First-principles data

Ni4Cu3Sn (Pmma, #51) was studied in r²SCAN, where its formation enthalpy equals 0.0 eV atom⁻¹.
Within r2SCAN+rVV10, Rb2CeBiSe4 (P2/m) is found to have a formation enthalpy of -1.5 eV atom⁻¹.
C6H6CuIN2O (P21/c, #14) was studied in r2SCAN+rVV10, where its formation enthalpy equals -0.1 eV atom⁻¹.
Al5PSb4 (I-4) was studied in SCAN (remark: doubtful: it includes the strain energy of another functional's geometry), where its formation enthalpy equals -0.3 eV atom⁻¹.
YNiAl (P-62m, #189) was studied in revPBE+D3, where its formation enthalpy equals -0.6 eV atom⁻¹.
Within r²SCAN, Ti2Ta3Rh (C2/m, #12) is found to have a formation enthalpy of -0.2 eV atom⁻¹.
VHf2SSe5 (Cm, #8) was studied in optB88-vdW (remark: doubtful: it includes the strain energy of another functional's geometry), where its formation enthalpy equals -1.2 eV atom⁻¹.
NiPt3Si4 (P21/m, #11) was studied in r²SCAN, where its formation enthalpy equals -0.6 eV atom⁻¹.
Within r2SCAN+U, LiTlNiF6 (P42nm, #102) is found to have a formation enthalpy of -2.4 eV atom⁻¹.
Within GGA-PBEsol, Pd2Pt2NiCu3 (P4/mmm, #123) (m/n superlattice, m = 2, n = 2) is found to have a formation enthalpy of -0.1 eV atom⁻¹.
beta-RbCuC2 was studied in PET-MAD-S 1.6+D3(BJ) (machine-learned potential), where its formation enthalpy equals 0.2 eV atom⁻¹.
Pb2MgS3 (P-3m1, #164) was studied in SCAN (remark: doubtful: it includes the strain energy of another functional's geometry), where its formation enthalpy equals -0.9 eV atom⁻¹.